Computed values

[HSE06] In(O2)F4 (space group C2/m, No. 12): maximum absolute site-projected moment within O spheres = 0.28 Bohr magnetons
[r2SCAN] Sc2HfAl9 (space group P4/mmm): formation energy per atom = -0.5 eV atom⁻¹
[r2SCAN] Sc2InGe2 (space group P4/mbm): ε_2^inter(0.5 eV) = 48, ε_2^inter(0.75 eV) = 35, ε_2^inter(1 eV) = 28, ε_2^inter(1.25 eV) = 28, ε_2^inter(1.5 eV) = 25, ε_2^inter(2 eV) = 27
[r2SCAN with HSE06 band edges] Na2BeSiO4 (space group P2_1/c, No. 14), F_O, site 4e at 0.06 0.24 0.38, in the growth that favours it most: defect formation energy at mid-gap = 0.24 eV
[r2SCAN] LiCaPbInSe4 (space group Imma, No. 74): average volume per atom = 25 Å³ per atom
[r2SCAN+rVV10] SiS2-type beryllium chloride: ρ = 2.04 g/cm³, decomposition energy (negative if stable) = 16 meV atom⁻¹, energy of cohesion = 3.86 eV atom⁻¹; vs observed: density = 1.9 g/cm³ (orthorhombic, 298 K); BeCl2 (phase not stated): cohesive energy = 3.66 eV per atom (heats of formation)
[r2SCAN with hybrid band edges] amorphous Ho2O3 on monolayer MoS2 (remark: a learned potential made the glass; this method failed its lab check; 4f levels left out): barrier height for electrons going from the semiconductor to the insulator = 3.129 eV, barrier height for holes going from the semiconductor to the insulator = 0.026 eV
[r2SCAN with spin–orbit coupling] Co8Cu (space group I4/mmm, No. 139): μ_orb of Cu (spins ∥ c) = 0.005 Bohr magnetons, orbital contribution to the Cu magnetic moment with spins oriented along the a axis = 0.002 Bohr magnetons
[r2SCAN+rVV10] FrCmSe2 (space group R-3m): energy offset ΔE to the next same-spin valence band = 0.01 eV
[r2SCAN+rVV10] SbCl3F2 (space group I4), 121Sb Mössbauer spectrum: chemical isomer shift of antimony with respect to InSb = 6.02 mm/s, antimony nuclear quadrupole coupling e²Qq = 5.99 mm/s, EFG tensor eigenvalue V_zz for Sb = -13.7 ×10²¹ V/m², EFG asymmetry parameter η at the Sb site = 0.93
[PET-OMAD-S (machine-learned potential)] InAl4SbAs4 (space group R3m): lowest ω_opt(Γ) (< 0 if imaginary) = 35.78 cm^-1
[r2SCAN] RaSiO3 (space group Pnma, No. 62): magnetic moment per atom = 0.0 μ_B/atom
[SevenNet-0+D3(BJ) (machine-learned potential)] Li2H4O2BrI (space group Pmm2, No. 25), -1% uniaxial strain along [001]: average volume per atom = 13 Å³ per atom
[r2SCAN] Y2Ir3CuAl4 (space group P-4m2, No. 115): Cu–Al nearest-neighbor distance = 2.44 Å, Ir–Al nearest-neighbor distance = 2.44 Å, Y–Ir nearest-neighbor distance = 3.11 Å
[r2SCAN+rVV10 and r2SCAN] NaI·2H2O (space group P-1, No. 2): frequency of the strongest IR mode = 3585 cm^-1, IR intensity of the most intense mode = 1517 km/mol, total integrated IR intensity = 5238 km/mol, max. polar LO freq. = 3657 cm^-1
[r2SCAN+D3(BJ)] ZrSn2S3Se3 (space group P3m1, No. 156): ρ = 4.997 g/cm³, nearest-neighbor distance averaged over all atoms = 2.619 Å, unit-cell edge length a = 3.737 Å, unit-cell parameter c = 18.18 Å, mean Sn-site bond distance (CN = 6) = 2.640 Å